DFT results

DFT (LDA) gives Au3W (P63/mmc, hexagonal) a cell volume V of 130.6 Å³ and a number of formula units Z of 2.
PBE0 predicts that Pb2Te7O16 (C2) has a cell volume V (Z = 2) of 889.5 Å³.
SevenNet-0 (machine-learned potential) gives high quartz (silicon(IV) oxide) a cell volume V of 126.2 Å³, a number of formula units Z of 3 and a volume per atom of 14.02 Å³.
r²SCAN+SOC predicts that AgBaIn2 (R3m, rhombohedral) has a cell volume V (hexagonal axes, Z = 3) of 373.5 Å³.
DFT-PBE gives In3Pd8Sn (P-6m2, hexagonal) a cell volume V (12 atoms) of 206.2 Å³.
DFT (r2SCAN) predicts that NaTe (P42/mcm, tetragonal) has a cell volume V (12 atoms) of 406.2 Å³.
revPBE+D3(BJ) gives ZnF2 (Fm-3m) a cell volume V of 130.7 Å³, a number of formula units Z of 4 and a volume per atom of 10.89 Å³.
WC predicts that Ru2RhNi (Pmmm) has a cell volume V (Z = 1) of 51.52 Å³.